Calculated properties

According to GFN1-xTB (tight binding), Al$_{3}$As$_{2}$P (Cmc2$_{1}$) has a volume of the unit cell (24 atoms) of 515.8 Å³ and a volume per atom of 21.49 Å³.
According to HSE06, CdAl$_{4}$P$_{4}$Te (R3m) has a volume of the conventional unit cell (hexagonal axes, Z = 3) of 682.3 Å³.
According to r2SCAN+rVV10, KMn$_{2}$SbSe (I4mm) has a unit cell volume of 259.5 Å³ and a number of formula units Z of 2.
According to CHGNet 0.3.0 (machine-learned potential), ScPd$_{2}$In$_{2}$ (P-3m1) has a unit cell volume of 102.3 Å³, a number of atoms in the cell of 5 and a volume per atom of 20.46 Å³.